We ran r2SCAN meta-GGA on MgRu3B4 (Cmcm) and found that its compression modulus is 255 GPa.